Simulation summary

When tetragonal As₂GeSnTe₄Ti₄ (I4̄2m, #121) is calculated with r²SCAN+rVV10, the density of states within about 0.4 eV of the Fermi level is 0.491 states/eV per atom.
When triclinic C₁₂H₂₃NO₆ (P1, #1) is calculated with r²SCAN+rVV10, the elastic constant (C11) is 17.9 GPa, the elastic constant (C12) is 9.9 GPa, the elastic constant (C13) is 8.9 GPa, the elastic constant (C22) is 23.1 GPa, the elastic constant (C23) is 6.6 GPa and the elastic constant (C33) is 22.4 GPa.
We ran r²SCAN with spin–orbit coupling on free carriers (electrons) in monoclinic Ag₂GeHgSTe₃ (Cm, #8) (remark: The undoped crystal's own electrons and holes change the coefficient by 10 μV/K or more up to 10¹⁸ per cm³ at 600 K and up to 10¹⁹ at 900 K, and the second set's often at heavier doping and lower temperature too. Those values hang on the gap, and on giving electrons and holes the same relaxation time. r2SCAN usually makes a gap too narrow. HSE06 gives these bands a gap of 0.62 eV) and found that its highest power factor over relaxation time (300 K) is 6.2 ×10¹⁰ W/(m K² s), its highest power factor over relaxation time (600 K) is 21 ×10¹⁰ W/(m K² s) and its highest power factor over relaxation time (900 K) is 36 ×10¹⁰ W/(m K² s).
When tetragonal B₂Ir₅Mg₂Ti (P4/mbm, #127) is calculated with r²SCAN with spin–orbit coupling (remark: The undoped crystal's own electrons and holes change the coefficient by 10 μV/K or more up to 10²¹ per cm³ at 300 K, up to 10²¹ at 600 K and up to 10²¹ at 900 K, and the second set's often at heavier doping and lower temperature too. Those values hang on the overlap, and on giving electrons and holes the same relaxation time. r2SCAN can close a real gap), the undoped conductivity over relaxation time (a, 300 K) is 120 ×10¹⁸ per Ω m s, the undoped conductivity over relaxation time (a, 600 K) is 120 ×10¹⁸ per Ω m s, the undoped conductivity over relaxation time (a, 900 K) is 120 ×10¹⁸ per Ω m s, the undoped conductivity over relaxation time (c, 300 K) is 360 ×10¹⁸ per Ω m s, the undoped conductivity over relaxation time (c, 600 K) is 360 ×10¹⁸ per Ω m s and the undoped conductivity over relaxation time (c, 900 K) is 360 ×10¹⁸ per Ω m s.
When rhombohedral Br₆NaPb₂Tl (R3, #146) is calculated with HSE, the calculated least direct gap is 3.46 eV, the calculated band gap with spin-orbit coupling is 2.35 eV and the calculated least direct gap with spin-orbit coupling is 2.36 eV.
When triclinic AsHgP (P1̄, #2) is calculated with r²SCAN+rVV10, the states at Fermi level with spin-orbit coupling is 0.28 per eV per atom.
When rhombohedral RbNdS₂ (101̄4) with a monoclinic Sr₂Ru₃O₁₀ (110) overlayer is calculated with r²SCAN+rVV10 (remark: this method failed a lab check: work of separation), the work of separation is 0.86 J/m².
We ran r²SCAN+rVV10 on cubic SrTiO₃ (100) with a tetragonal CoPt (001) overlayer and found that its shortest distance across is 1.89 Å and its interface dipole is -0.08 eV.